Ti2TaP2 [P4/mbm] was studied in r²SCAN, where its intraband plasma frequency equals 3.91 eV, its Fermi velocity vF (rms) equals 3.93 ×10⁵ m/s, its product of electrical resistivity ρ and carrier mean free path λ equals 13.9 ×10⁻¹⁶ Ω m², its lowest Drude plasma frequency equals 3.25 eV, its plasma frequency along the direction where it is highest equals 4.21 eV and its product of bulk resistivity and mean free path (ρ0λ) along the optimal axis equals 12.9 ×10⁻¹⁶ Ω m².